Q: What does r2SCAN give for Co₆Zn₂CN (space group #123)?
A: The Re εr at 633 nm wavelength is -1.8 and the imaginary part of the relative permittivity at 633 nm is 18.

Q: What does r2SCAN give for Tb2NiAs2 (space group P63/mmc)?
A: The Re εr at 633 nm wavelength is 8.0 and the imaginary part of the relative permittivity at 633 nm is 10.